Simulation summary

DFT (r2SCAN) predicts that YTa2Ru3 (space group No. 123) has a bulk modulus of elasticity of 186 GPa.
DFT (r2SCAN) predicts that Mg6In12Sn (space group No. 166) has a CIE L* of 93, a color coordinate a* of 0.00, a b* coordinate in CIELAB colour space of 0.00 and a CIELAB chroma of 0.00.
r2SCAN with the coupling to phonons gives Mg4Pt2GaGe (space group No. 187) a r2SCAN Sommerfeld coefficient of 3.38 mJ/(mol K²).
DFT (r2SCAN) predicts that the tellurium–titanium anti-site defect pair in Ti5Te4 (space group No. 87) (charge: 0) has a site-exchange energy for two neighboring atoms of 4.30 eV.
DFT (r2SCAN) gives SmTl3 (space group No. 221) a plasma frequency ωp of 6.04 eV, an RMS Fermi velocity of 9.03 ×10⁵ m/s and a ρ0λ product of 13.1 ×10⁻¹⁶ Ω m².
HSE06 with spin–orbit coupling gives holes in calcium scandate (space group No. 63) a S (900 K, doping 1e+18 cm⁻³) of 777 μV K⁻¹, a S (900 K, doping 1e+19 cm⁻³) of 578 μV K⁻¹, a S (900 K, doping 1e+20 cm⁻³) of 381 μV K⁻¹ and a S (900 K, doping 1e+21 cm⁻³) of 194 μV K⁻¹.
DFT (r2SCAN) predicts that the (100) surface of Ti2ZnSn (space group I4/mmm) (4.0 Å film) has a ⟨dNN⟩ of 2.772 Å, a vertical distance between the film's topmost and bottommost nuclei of 2.472 Å and a minimum distance between any two atoms of 2.734 Å.
DFT (r2SCAN) predicts that TiTaB4 (space group Immm) has a magnitude of the Ta quadrupole coupling constant of 591 MHz, a highest nuclear quadrupole resonance frequency of tantalum of 125 MHz, an EFG Vzz (B) of 0.13 ×10²¹ V/m², a (Vxx − Vyy)/Vzz at the B site of 0.12, a magnitude of the B quadrupole coupling constant of 0.126 MHz and a highest nuclear quadrupole resonance frequency of boron of 0.063 MHz.